{"compound": "SrMgPd2Zn2", "space_group": "No. 164", "method": "r2SCAN meta-GGA", "unscreened Drude plasma frequency ħω_p [eV]": 5.78, "lowest of the three principal unscreened plasma energies [eV]": 4.11, "lowest bulk plasmon energy [eV]": 6.62, "plasmonic quality factor −ε_1/ε_2 at 633 nm": 0.51, "α_s (opaque sample) [%]": 28, "visible transmittance T_vis at a film thickness of 10 nm [%]": 36}
{"compound": "Sb2Se3 (antimony triselenide)", "space_group": "No. 11", "method": "HSE06 with spin–orbit coupling", "S (undoped, highest-σ direction, 900 K) [μV K⁻¹]": 30}
{"compound": "TiTa15", "space_group": "No. 221", "method": "PET-OMat-S (machine-learned potential)", "heat of formation [eV per atom]": 0.01}
{"compound": "MgHfAl", "space_group": "P3", "method": "r2SCAN meta-GGA", "heat of formation [eV per atom]": -0.28}